DFT results

According to r²SCAN, rhombohedral AgKF6 [R-3m, #166] (under 4.5 GPa pressure) (remark: doubtful: two programs disagree under PBEsol) has a change in volume of -12.11 %.
According to r²SCAN, rhombohedral Co7Mo6 [R-3m, #166] has a formation energy of 0.1 eV per atom.
At the r2SCAN+D3 level, orthorhombic In2La2BaS7 [Pbam, #55] shows a formation energy of -1.9 eV per atom.
At the r²SCAN level, the Ge (111)–ZrSi interface shows an interface energy of 0.262 J/m².
At the r²SCAN level, rhombohedral Cu3Ni2 [R-3m, #166] shows a unscreened plasma energy of free electrons of 6.23 eV, a least unscreened plasma energy over polarisations of 5.77 eV, a lowest plasmon of 10.73 eV, a plasmonic quality −ε1/ε2 at 633 nm of 0.66, a sunlight absorbed by an opaque piece of 30 % and a daylight through a 10 nm film of 27 %.
At the r²SCAN level, rhombohedral Ag5Mg12La2 [R-3m, #166] shows a reflectance (450 nm) of 54 %, a reflectance (550 nm) of 65 %, a reflectance (633 nm) of 70 % and a reflectance (650 nm) of 70 %.
According to r²SCAN, cubic Ag2LaSr [Fm-3m, #225] has an elastic constant (C11) of 66.4 GPa, an elastic constant (C12) of 33.8 GPa and an elastic constant (C44) of 21.6 GPa.
At the r²SCAN level, Cs2KAsO4 [P21/m] shows a computed band gap of 4.4 eV.
At the r2SCAN+rVV10 with HSE06 band edges level, the point defect Re_{Mo} in 2H-MoSeS (growth conditions giving the lowest defect formation energy) shows a formation energy with Fermi level at valence band top (charge +1) of 0.04 eV, a formation energy with Fermi level at valence band top (charge 0) of 1.01 eV and a formation energy with Fermi level at valence band top (charge -1) of 2.36 eV.
At the HSE06 level, orthorhombic TiInAgS3 [Cmcm, #63] shows a computed least direct gap of 0.42 eV, a computed band gap with spin-orbit coupling of 0.42 eV and a computed least direct gap with spin-orbit coupling of 0.42 eV.
At the r²SCAN level, monoclinic In2Li2GeS6 [Cc, #9] shows a largest shear thickness coupling k2 of 2.8 %, a largest clamped film e31f of 0.24 C/m² and a largest harvesting figure of 0.75 GPa.
At the r²SCAN level, Cs2Zn3SiP4 [C222] shows a mean electron effective mass of 0.29 electron masses.
According to r²SCAN, triclinic CuSeO4 [P-1, #2] has an isochoric specific heat at 298 K of 0.527 J/(g K).
At the r²SCAN level, tetragonal Cu2Ag2Ni3 [I4mm, #107] shows a density of 9.672 g/cm³, a mean distance to the nearest neighbour of 2.501 Å, a lattice constant a of 2.694 Å, a lattice constant c of 24.55 Å and a mean distance from the Ni site to its first shell of neighbours of 2.537 Å.
According to r²SCAN, gamma′-V2O5 has a highest polar longitudinal frequency of 1079 cm-1.
According to r2SCAN+rVV10 shifted to the HSE06 gap, hexagonal AgRb5P2 [P6_3/mmc, #194] has a refractive index at long wavelengths of 2.39, an electronic permittivity of 5.73, a refractive index at 589 nm of 3.07, a birefringence at long wavelengths of 0.424, a birefringence at 589 nm of 0.932 and an onset of direct absorption at 1 per μm of 1.70 eV.